Task: estimate the r²SCAN-L result for HfFe₂ [Fd3̄m].
Answer: net magnetic moment 3.35 μB/formula unit